According to rev-vdW-DF2, AlB7P8 [Pmm2, No. 25] has a unit cell volume (Z = 1) of 270.7 Å³ and a volume per atom of 16.92 Å³.

At the DFT-PBE level, TaMo2C3 [P-6m2, No. 187] shows a unit cell volume (Z = 2) of 129.7 Å³.

According to MACE-MPA-0 (machine-learned potential), NiCuZn2 [P4/mmm] has a unit cell volume of 50.20 Å³, a number of atoms in the cell of 4 and a volume per atom of 12.55 Å³.

According to EDIP (force field), lonsdaleite elemental silicon has a unit cell volume (4 atoms) of 80.07 Å³.

At the MACE-MPA-0 (machine-learned potential) level, CoNiAl2 [P4/mmm, No. 123] shows a unit cell volume (Z = 1) of 47.21 Å³ and a volume per atom of 11.80 Å³.

At the rVV10 level, titanium trisulphide (TiS3) [Cmcm, No. 63] shows a unit cell volume (Z = 4) of 309.2 Å³.

According to DFT-PBEsol, Rb2TeO2F4 [C2/m, No. 12] has a unit cell volume of 307.1 Å³ and a number of formula units Z of 2.

At the DFT-r2SCAN level, Ba3RhSe5 [P21/c, No. 14] shows a unit cell volume of 2251 Å³ and a number of atoms in the cell of 72.

According to DFT-r2SCAN, polonium(IV) oxide (PoO2) [Pbcn, No. 60] has a unit cell volume (Z = 4) of 187.4 Å³.

At the PBEsol+D3(BJ) level, Cs3ClBr2 [P-6m2, No. 187] shows a unit cell volume of 251.5 Å³, a number of formula units Z of 1 and a volume per atom of 41.92 Å³.

According to DFT-PBEsol, Si2S3O [C2, No. 5] has a unit cell volume of 242.0 Å³, a number of formula units Z of 2 and a volume per atom of 20.16 Å³.

According to DFT (LDA), C15 ZrZn2 [Fd-3m, No. 227] has a unit cell volume (24 atoms) of 372.5 Å³ and a volume per atom of 15.52 Å³.